{"formula": "C16H12I2", "sg": "R-3m, no. 166", "xc": "r2SCAN+rVV10", "average QTAIM charge of C [e]": -0.04, "average QTAIM charge of H [e]": 0.06, "average QTAIM charge of I [e]": -0.05}
{"formula": "AgHgS", "sg": "C2/m, no. 12", "xc": "r2SCAN+rVV10", "average QTAIM charge of Ag [e]": 0.32, "average QTAIM charge of Hg [e]": 0.33, "average QTAIM charge of S [e]": -0.64}
{"formula": "Zr2Co2Sn", "sg": "Cmmm", "xc": "r2SCAN meta-GGA", "average QTAIM charge of Zr [e]": 1.43, "average QTAIM charge of Co [e]": -1.00, "average QTAIM charge of Sn [e]": -0.86}
{"formula": "LiInAl2Cl8", "sg": "P-3m1", "xc": "r2SCAN+rVV10", "average QTAIM charge of Li [e]": 0.92, "average QTAIM charge of In [e]": 0.85, "average QTAIM charge of Al [e]": 2.47, "average QTAIM charge of Cl [e]": -0.84}